DFT-r2SCAN gives rhombohedral YScAl2C2O2 in R-3m a shear modulus of elasticity of 115 GPa and a modulus of elasticity of 283 GPa. DFT-HSE06 predicts that tetragonal YCuOSe in P4/nmm (at p = 5 GPa) has a lowest zone-centre optic mode frequency (negative when imaginary) of 71.80 cm-1. r2SCAN+U gives Mg2CrO4 in C2/c an elastic constant C44 of 101 GPa, an elastic constant C55 of 101 GPa, an elastic constant C66 of 112 GPa, an elastic constant C15 of 10.2 GPa, an elastic constant C25 of -5.5 GPa and an elastic constant C35 of 14.3 GPa. DFT-r2SCAN gives CaCuAs2 in Pnma a mean atoms-in-molecules (AIM) charge on Ca of 1.42 e, a mean atoms-in-molecules (AIM) charge on Cu of 0.14 e and a mean atoms-in-molecules (AIM) charge on As of -0.78 e. DFT-r2SCAN gives orthorhombic CaGaP in Pnma a maximum ρλ over the transport axes of 351 ×10⁻¹⁶ Ω m². DFT-r2SCAN gives orthorhombic Sc3CoGa2 in Pnma a plasma frequency of 1.95 eV, a root mean square (RMS) electron velocity on the Fermi surface of 2.41 ×10⁵ m/s, a λ × ρ_0 of 32.3 ×10⁻¹⁶ Ω m², a minimum unscreened plasma frequency of 1.41 eV, a Drude plasma energy (maximum over directions) of 2.60 eV and a ρλ along the most favorable axis of 17.8 ×10⁻¹⁶ Ω m². WC predicts that copper replacing molybdenum in D019 MoCo3 in P6_3/mmc (25% Cu doping) has a N(E) within ~0.4 eV of E_F of 1.136 states/eV per atom, a near-E_F spin polarization of -26.85 %, a net spin magnetic moment per cell of 8.34 μ_B and a largest on-site spin moment of 1.106 μ_B. SevenNet-0 (machine-learned potential) predicts that rhombohedral NaRhF6 in R-3 (-1.6% (0001) biaxial strain) (remark: doubtful: it relaxed to a cell whose proportions differ from the given one's by over 8%) has a lowest zone-centre optic mode frequency (negative when imaginary) of 45.49 cm-1. DFT-r2SCAN gives tetragonal Zr4PdPt in P4/mcc an absorption cross section per unit volume of a small sphere in water from 400 to 700 nm of 16 μm²/μm³ and an absorption cross section per unit volume of a small sphere in water from 700 to 1350 nm of 4.1 μm²/μm³. r2SCAN+rVV10 gives triclinic C2H6BiN9OS in P-1 an absolute value of the nuclear quadrupole coupling constant of oxygen of 10.2 MHz, a position of the highest-frequency peak in the oxygen NQR spectrum of 3.03 MHz, a sulfur electric field gradient (V_zz) of -21.1 ×10²¹ V/m², a η_Q(S) of 0.42, an absolute value of the nuclear quadrupole coupling constant of sulfur of 35.4 MHz and a position of the highest-frequency peak in the sulfur NQR spectrum of 18.2 MHz. HSE06+SOC gives free holes in orthorhombic Zn5Te4S in Imm2 a maximum power factor divided by relaxation time at 300 K of 5.5 ×10¹⁰ W/(m K² s), a maximum power factor divided by relaxation time at 600 K of 11 ×10¹⁰ W/(m K² s) and a maximum power factor divided by relaxation time at 900 K of 17 ×10¹⁰ W/(m K² s). DFT-r2SCAN gives orthorhombic Bi4Cu4Se9 in Pnma a calculated smallest same-k valence-to-conduction gap with SOC of 0.16 eV. r2SCAN+rVV10 gives hexagonal La(0001) on top of rhombohedral Al4C3(0001) a shortest distance across the interface of 2.83 Å and a dipole potential step across the interface of 0.52 eV. r2SCAN+rVV10 gives the (001) surface of RbLiTe in P4/nmm a valence band maximum below the vacuum level of 3.0 eV. r2SCAN+rVV10 gives Tl3As2Br9 in Cm a valence-band hole effective mass at an angle of 8° to the reciprocal axis c* of 0.67 m₀, a m*_h,b of 1.9 m₀ and an effective mass of holes at 8° to the a-axis of 2.4 m₀. HSE06+SOC predicts that electrons in CuMo2SbO8 in C2/c has a S at carrier concentration 1e+18 cm⁻³ and T = 300 K of -654 μV/K, a S at carrier concentration 1e+19 cm⁻³ and T = 300 K of -456 μV/K, a S at carrier concentration 1e+20 cm⁻³ and T = 300 K of -261 μV/K and a S at carrier concentration 1e+21 cm⁻³ and T = 300 K of -98 μV/K. r2SCAN+rVV10 predicts that rhombohedral Y8AsP3Te4 in R-3m has an absorptive part of the interband relative permittivity at 0.5 eV of 8.9, an absorptive part of the interband relative permittivity at 0.75 eV of 4.6, an absorptive part of the interband relative permittivity at 1 eV of 2.4, an absorptive part of the interband relative permittivity at 1.25 eV of 1.5, an absorptive part of the interband relative permittivity at 1.5 eV of 3.0 and an absorptive part of the interband relative permittivity at 2 eV of 5.2. DFT-r2SCAN gives monoclinic Y2MnScS6 in P2_1/c a magnetic moment per atom of 0.0 μB per atom. PET-MAD-S 1.6 (machine-learned potential) gives CaTeF6 in C2/m a formation enthalpy of -2.9 eV per atom. DFT-r2SCAN predicts that monoclinic FrTlF2 in C2/m has a VB1–VB2 splitting of 0.22 eV. DFT-r2SCAN gives orthorhombic SrCa3Au2 in Pmc2_1 an unscreened intraband plasma energy of 2.73 eV, a minimum unscreened plasma energy over polarizations of 2.50 eV, a first (lowest) plasmon energy of 3.49 eV, a width of the transparency window above the plasmon of 0.00 eV, a Q_LSP (−ε′/ε″) at 633 nm of 0.95 and a solar absorptance of an opaque sample of 34 %. DFT-r2SCAN gives PbCu3O6 in Cmmm an atomic volume of 11 A^3/atom. r2SCAN+SOC predicts that free holes in monoclinic AgGaSeS in Cc has a S at carrier concentration 1e+18 cm⁻³ and T = 600 K of 646 μV/K, a S at carrier concentration 1e+19 cm⁻³ and T = 600 K of 450 μV/K, a S at carrier concentration 1e+20 cm⁻³ and T = 600 K of 268 μV/K and a S at carrier concentration 1e+21 cm⁻³ and T = 600 K of 132 μV/K. DFT-r2SCAN gives trigonal CaSnWO6 in P-31c a mean atoms-in-molecules (AIM) charge on Ca of 1.68 e, a mean atoms-in-molecules (AIM) charge on Sn of 2.59 e, a mean atoms-in-molecules (AIM) charge on W of 3.16 e and a mean atoms-in-molecules (AIM) charge on O of -1.24 e. r2SCAN+rVV10 predicts that tetragonal Ag2HgGeTe4 in I-4 has an E above hull of 7 meV per atom, an atomization energy per atom of 2.73 eV per atom, a density of 6.55 g/cm^3 and a heat of formation with spin-orbit effects included of -0.090 eV per atom. DFT-HSE06 predicts that triclinic Cu3Cr4(PO4)6 in P-1 has a calculated bandgap of 3.2 eV. r2SCAN+rVV10 predicts that tetragonal SrScBi in I4/mmm has a CIE 1976 lightness of 67, a CIE 1976 a* coordinate of -5, a CIELAB yellow-blue coordinate b* of -6 and a chroma C* of 8. r2SCAN+rVV10 predicts that cotunnite (PbCl2) in Pnma has an average Bader volume per Pb atom of 22.7 Å³ and an average Bader volume per Cl atom of 27.9 Å³. PBE0 gives N on O's site next to a vacancy of Al in theta-Al2O3 in C2/m (remark: N_O–v_Al(-3) may not be converged; N_O–v_Al can rearrange into a lower defect; v_Al(-3) may not be converged) a binding energy E_b for N(O)⁰ + V(Al)⁻³ ⇌ (N(O)-V(Al))⁻³ (energy cost of separating the pair) of -0.03 eV. DFT-r2SCAN predicts that a cubic Y3Ni6Ga2(110) slab in Im-3m (2 Y termination above 5 Ni) has a work function Φ of 3.2 eV. r2SCAN+U+rVV10 gives monoclinic PbFe2I8 in C2/m an abs(m_spin) on Fe (SOC) of 3.78 μ_B. DFT-r2SCAN gives LaBiO2S in I4mm (remark: doubtful: two programs disagree under PBEsol) a one-third of the trace of the high-frequency dielectric tensor of 6.832, a static refractive index n(0) averaged over directions of 2.614 and a signed birefringence (n_ε − n_ω) of -0.120.